Simulation summary

We ran r2SCAN on YbNiC2 (space group Amm2) and found that its real part of the dielectric function at 633 nm is 6.4 and its Im(ε) at 633 nm is 12. We ran MACE-MPA-0 (machine-learned potential) on RhAgRu6 (space group P2/m) and found that its arithmetic mean of the Voigt and Reuss shear moduli is 142.5 GPa, its polycrystalline Young's modulus (Hill) is 362.1 GPa, its polycrystalline Poisson's ratio ν (Hill average) is 0.270, its longitudinal sound velocity v_l (polycrystalline) is 6.186 km s⁻¹, its speed of sound (shear waves, polycrystal) is 3.471 km s⁻¹ and its Θ_D (elastic) is 473.4 K. We ran r²SCAN with HSE06 band edges on Cr at the Ge position (CrGe) in Ag2HgGeS4 (space group I-42m) (in the growth limit that most favours this defect) and found that its defect formation energy ΔH_D,q (q = +2, E_F = E_V) is 0.73 eV, its defect formation energy ΔH_D,q (q = +1, E_F = E_V) is 0.68 eV, its defect formation energy ΔH_D,q (q = 0, E_F = E_V) is 1.08 eV, its defect formation energy ΔH_D,q (q = -1, E_F = E_V) is 2.38 eV and its defect formation energy ΔH_D,q (q = -2, E_F = E_V) is 4.42 eV. We ran HSE06 on Na migration by the interstitial mechanism in ZnSe (zinc-blende, charge +1) (remark: this method missed its lab check) and found that its three-dimensional diffusion barrier is 0.94 eV. We ran r2SCAN on CsPu2O8 (space group P1) and found that its volume is 20 Å^3/atom. When Sr3Ce2HfN6 (space group C2/m) is calculated with r2SCAN, the average QTAIM charge of Sr is 1.42 e, the average QTAIM charge of Ce is 1.99 e, the average QTAIM charge of Hf is 2.35 e and the average QTAIM charge of N is -1.77 e. When 2H-AgCoO2 (space group P63/mmc) is calculated with r²SCAN+U shifted to the HSE06 gap, the refractive index n (λ → ∞) is 2.67, the ε_∞ is 7.14, the optical constant n at 589 nm is 2.87, the static electronic birefringence is 0.125, the birefringence at a wavelength of 589 nm is 0.147 and the reciprocal dispersive power is 11. When YAB (YAl3(BO3)4) (space group R32) is calculated with r2SCAN, the fixed-lattice dE_CBM/dT at 300 K is -0.42 meV/K, the ZPR_c at fixed lattice constants is -468 meV and the conduction band edge shift at 300 K (fixed lattice) is -534 meV. When Bi4SbS7 (space group Cm) is calculated with r²SCAN+rVV10, the S 3p PDOS per atom integrated over occupied states is 4.6 and the centroid of the occupied S 3p PDOS (E_F = 0) is -3.97 eV. When C6H6I2N2O (space group P-1) is calculated with r²SCAN+rVV10, the m_e* (DOS) is 6.3 m0, the conduction-band effective DOS at 300 K is 3.9e+20 per cm³, the energy offset of the second conduction band from the first is 0.12 eV, the hole eff. mass is 4.8 m0, the DOS effective mass m*_DOS (holes) is 9.6 m0 and the effective DOS N_v (T = 300 K) is 7.5e+20 per cm³. We ran r²SCAN+rVV10 on the (100) surface of Ba2OTe (space group P4/nmm) (ending in Ba2OTe over Ba2OTe, from the bulk band edges) and found that its surface EA is 1.8 eV. We ran HSE06 on Ca3EuV4O12 (space group Pm) and found that its size of the largest magnetic moment inside any europium atomic sphere is 6.21 Bohr magnetons and its size of the largest magnetic moment inside any vanadium atomic sphere is 0.94 Bohr magnetons. When mobile holes (h⁺) in Y3ScO6 (space group R-3) is calculated with r²SCAN with spin–orbit coupling (remark: The holes are so heavy that they may hop rather than move in bands, which the calculation assumes), the Seebeck coefficient (1e+18 cm⁻³ doping, 900 K) is 879 uV/K, the Seebeck coefficient (1e+19 cm⁻³ doping, 900 K) is 681 uV/K, the Seebeck coefficient (1e+20 cm⁻³ doping, 900 K) is 482 uV/K and the Seebeck coefficient (1e+21 cm⁻³ doping, 900 K) is 284 uV/K. We ran PBEsol on IrBO3 (space group R-3c) and found that its elastic tensor component C33 is 234.0 GPa, its elastic tensor component C44 is 135.3 GPa, its polycrystalline Poisson's ratio ν (Hill average) is 0.314, its longitudinal sound velocity v_l (polycrystalline) is 6.538 km s⁻¹, its speed of sound (shear waves, polycrystal) is 3.405 km s⁻¹ and its Θ_D (elastic) is 542.8 K. When Rb2W2O7 (space group P21/c) is calculated with r2SCAN, the effective mass of electrons is 1.70 m0. When Y5SiSe4 (space group I4/m) is calculated with r2SCAN, the partial DOS of Y 4d states at E_F per eV and Y atom is 0.66, the partial DOS of Si 3p states at E_F per eV and Si atom is 0.11 and the partial DOS of Se 4p states at E_F per eV and Se atom is 0.069. We ran r²SCAN+rVV10 shifted to the HSE06 gap on CaAl4Se7 (space group Pmn21) and found that its refractive index for 589 nm light polarised parallel to the a-axis is 2.42, its RI at 589 nm (along b) is 2.36 and its c-axis refractive index at 589 nm is 2.38. We ran r2SCAN on VCoRhZn (space group P4mm) and found that its ε″ (interband, 0.5 eV) is 45, its ε″ (interband, 0.75 eV) is 34, its ε″ (interband, 1 eV) is 35, its ε″ (interband, 1.25 eV) is 36, its ε″ (interband, 1.5 eV) is 29 and its ε″ (interband, 2 eV) is 31. When Ta5Se8 (space group R3m) is calculated with r²SCAN+rVV10, the magnetic moment is 0.0 Bohr magnetons per atom. We ran r²SCAN+U+rVV10 shifted to the HSE06 gap on Rb2AgVBr6 (space group C2/m) and found that its refractive index at 589 nm for light polarized at 3° to a is 2.00, its RI at 589 nm (along b) is 2.01 and its refractive index approximately perpendicular to (001) at a wavelength of 589 nm is 2.37. We ran r²SCAN+U on ZnNiScO4 (space group C2/c) and found that its Zn-projected mean phonon frequency is 179 1/cm, its Ni-projected mean phonon frequency is 282 1/cm, its Sc-projected mean phonon frequency is 286 1/cm and its O-projected mean phonon frequency is 447 1/cm. We ran r²SCAN+U on TlUF5 (space group P21/c) and found that its VBM offset between the two spin channels is 2.16 eV and its E_CBM(opposite spin) − E_CBM is 0.93 eV. When Ba2La4Bi3N2 (space group I4/mmm) is calculated with r²SCAN+rVV10, the magnitude of the La quadrupole coupling constant is 129 MHz, the highest pure quadrupole resonance frequency of lanthanum is 27.3 MHz, the main component V_zz of the EFG tensor at N is 1.92 ×10²¹ V/m², the η of the EFG at N is 0.00, the magnitude of the N quadrupole coupling constant is 0.948 MHz and the highest pure quadrupole resonance frequency of nitrogen is 0.711 MHz. When Y2CI2 (space group P-3m1) is calculated with r²SCAN+rVV10 shifted to the HSE06 gap, the ordinary-ray index of refraction at a wavelength of 589 nm is 2.67 and the c-axis refractive index at 589 nm is 2.84.